Computed values

1. MgGeAs$_2$ (space group I-42d), Cr replacing Mg: r2SCAN with HSE06 band edges ZPL position for hole capture by a center of charge -1 1.16 eV, structural relaxation energy after a defect of charge -1 captures a hole 0.09 eV, PL band maximum ħω_max for radiative capture of a VBM hole in charge state -1 1.06 eV, PL FWHM (300 K, hole capture, initial charge -1) 0.16 eV